{"compound": "cubic perovskite BaTiO3", "system": "+3% shear strain between [001] and [110]", "method": "PBEsol0", "calculated Eg^dir [eV]": 3.778, "measured": "unstrained BaTiO3 (Pm-3m): band gap = 3.41 eV (thermal gap from high-temperature equilibrium conductivity (above 600 C), conductivity minimum vs PO2)"}
{"compound": "hexagonal ReB2", "space_group": "No. 194", "method": "r²SCAN", "NN B–B separation [angstrom]": 1.82, "distance between the nearest rhenium and boron atoms [angstrom]": 2.22}
{"compound": "KLiCu2Br4 (potassium lithium copper bromide)", "space_group": "No. 23", "system": "-0.5% uniaxial strain along [010]", "method": "HISS", "calculated Eg^dir [eV]": 5.130}
{"compound": "Ag2PdF4 (silver palladium fluoride)", "space_group": "No. 14", "method": "r²SCAN", "mean atoms-in-molecules (AIM) charge on Ag [e]": 0.79, "mean atoms-in-molecules (AIM) charge on Pd [e]": 1.08, "mean atoms-in-molecules (AIM) charge on F [e]": -0.66}